compound; space group; case; method; remark; result
orthorhombic Nb3Mo5; Amm2; -; AM05; -; mean density of states in a window of roughly ±0.2 eV centred on EF 0.554 states/eV per atom
tetragonal ScAu2Sn; I4/mmm; -; GGA-PBEsol; -; "mean density of states in a window of roughly ±0.2 eV centred on EF 0.356 states/eV per atom; mean Fermi velocity ⟨vF⟩ 8.782 10⁵ m/s; C11 156.6 GPa; C12 69.11 GPa; C13 112.8 GPa; C33 112.5 GPa"
tetragonal LaRuIrGa2; I-4m2; (100) facet, 8.7 Å slab; OFR2; -; mean density of states in a window of roughly ±0.2 eV centred on EF 0.722 states/eV per atom
orthorhombic MoPtSi; Cmmm; -; r²SCAN; -; mean density of states in a window of roughly ±0.2 eV centred on EF 0.556 states/eV per atom
Sc2MoAl2Ga; C2/m; -; SCAN+rVV10; -; mean density of states in a window of roughly ±0.2 eV centred on EF 0.704 states/eV per atom
Hf2IrCo2; P4/mbm; (101) surface, 9.1 Å film; optB86b-vdW; doubtful; mean density of states in a window of roughly ±0.2 eV centred on EF 0.876 states/eV per atom
TaWGe2Si2; Cmmm; -; HISS; -; mean density of states in a window of roughly ±0.2 eV centred on EF 0.184 states/eV per atom
tetragonal LaRuPb; P4/nmm; keeping the LaRuGe lattice; GGA-PBEsol; -; mean density of states in a window of roughly ±0.2 eV centred on EF 0.954 states/eV per atom
tetragonal NbAgGa2; P4/mmm; -; DFT-LDA; -; mean density of states in a window of roughly ±0.2 eV centred on EF 0.296 states/eV per atom
orthorhombic CaRhAg; Imma; -; vdW-DF3-opt1; -; mean density of states in a window of roughly ±0.2 eV centred on EF 0.734 states/eV per atom
cubic RuRhGa2; Fm-3m; -; LAK; -; mean density of states in a window of roughly ±0.2 eV centred on EF 0.258 states/eV per atom
tetragonal BaMgIn3; I-4m2; +1% biaxial strain in (001), no Poisson relaxation; r²SCAN; -; "mean density of states in a window of roughly ±0.2 eV centred on EF 0.324 states/eV per atom; strain energy 1.679 meV/atom; average in-plane normal stress (+ tensile, − compressive) 0.872 GPa"
cubic TiRuRhMg; F-43m; -; GGA-PBEsol; -; "mean density of states in a window of roughly ±0.2 eV centred on EF 0.630 states/eV per atom; mean Fermi velocity ⟨vF⟩ 4.719 10⁵ m/s; Hill shear modulus 80.47 GPa; E_Hill 210.4 GPa; C11 296.7 GPa; C12 124.7 GPa"
cubic Mn6InGaC2; Fm-3m; [001] axis strained uniaxially by -2%; r²SCAN; -; "mean density of states in a window of roughly ±0.2 eV centred on EF 0.442 states/eV per atom; spin polarisation in the vicinity of the Fermi level -44.16 %; highest spin magnetic moment among all atomic sites 3.206 Bohr magnetons; strain energy 4.069 meV/atom; uniaxial stress σ (positive in tension) -5.049 GPa"
trigonal SnGe; P3m1; under 1.5 GPa pressure; HSE; -; mean density of states in a window of roughly ±0.2 eV centred on EF 0.070 states/eV per atom
Mg4Pd3In; P4/mmm; on the lattice of Mg4Ag3In; vdW-DF-C09; -; mean density of states in a window of roughly ±0.2 eV centred on EF 0.369 states/eV per atom
rhombohedral Ti6GaC; R-3; -; GGA-PBEsol; -; "mean density of states in a window of roughly ±0.2 eV centred on EF 1.024 states/eV per atom; Hill shear modulus 56.81 GPa; E_Hill 148.4 GPa; C11 199.1 GPa; C12 80.20 GPa; C13 88.37 GPa"
tetragonal ZrTiAg2Cu2In2; P-4m2; keeping the ZrTiPd2Cu2In2 lattice; AM05; -; mean density of states in a window of roughly ±0.2 eV centred on EF 0.444 states/eV per atom
CrRh; Pmma; at 6 GPa; r2SCAN+rVV10; -; "mean density of states in a window of roughly ±0.2 eV centred on EF 0.960 states/eV per atom; mean Fermi velocity ⟨vF⟩ 3.714 10⁵ m/s"
tetragonal TiAg2Zn; I4/mmm; -; r²SCAN; -; "mean density of states in a window of roughly ±0.2 eV centred on EF 0.494 states/eV per atom; mean Fermi velocity ⟨vF⟩ 4.245 10⁵ m/s; direction-averaged Drude plasma frequency 3.912 eV; basal-plane Drude plasma energy ħω_p 3.901 eV; Drude plasma energy ħω_p along the c axis 3.936 eV; ρ × λ (directional average) 15.06 10⁻¹⁶ Ω m²"
tetragonal Sn3Sb2As; I4/mmm; -; r²SCAN; -; mean density of states in a window of roughly ±0.2 eV centred on EF 0.395 states/eV per atom
monoclinic Sr2MgAl3; Cm; -; r²SCAN; -; mean density of states in a window of roughly ±0.2 eV centred on EF 0.424 states/eV per atom
trigonal Pd3AgCu2; P-3m1; strained +1.2% in shear between [11-20] and [0001]; HSE; -; "mean density of states in a window of roughly ±0.2 eV centred on EF 0.318 states/eV per atom; strain energy 0.272 meV/atom; shear stress σs 0.521 GPa"
orthorhombic CuZn2Al; Pmm2; -; r2SCAN+SOC; -; "mean density of states in a window of roughly ±0.2 eV centred on EF 0.218 states/eV per atom; mean Fermi velocity ⟨vF⟩ 8.827 10⁵ m/s"
rhombohedral Ti3TaC2N2; R-3m; -; SG4; -; mean density of states in a window of roughly ±0.2 eV centred on EF 0.347 states/eV per atom
AuAg4; -; thin film exposing the (10-11) face, approximately 10 Å thick, {733} in cubic notation, with copper replacing the outermost silver; WC; -; mean density of states in a window of roughly ±0.2 eV centred on EF 0.248 states/eV per atom
tetragonal Sb2GaP2As; I4mm; -; revTPSS; -; mean density of states in a window of roughly ±0.2 eV centred on EF 0.263 states/eV per atom
tetragonal MoPtAl2; P4/mmm; -; r2SCAN-L; -; "mean density of states in a window of roughly ±0.2 eV centred on EF 0.691 states/eV per atom; mean Fermi velocity ⟨vF⟩ 3.327 10⁵ m/s"
orthorhombic TiNb; Cmmm; -; GGA-PBEsol; -; "mean density of states in a window of roughly ±0.2 eV centred on EF 1.899 states/eV per atom; mean Fermi velocity ⟨vF⟩ 3.934 10⁵ m/s"
rhombohedral Mg2Pb3; R-3m; strained +1.2% in shear between [0001] and [11-20]; r²SCAN; -; "mean density of states in a window of roughly ±0.2 eV centred on EF 0.466 states/eV per atom; strain energy -0.534 meV/atom; shear stress σs -0.285 GPa"
orthorhombic Ti2V3; Fmmm; -; r2SCAN+SOC; -; mean density of states in a window of roughly ±0.2 eV centred on EF 1.609 states/eV per atom
rhombohedral Pb2Se3; R-3c; -1% biaxial strain parallel to (0001); DFT-LDA; -; mean density of states in a window of roughly ±0.2 eV centred on EF 0.869 states/eV per atom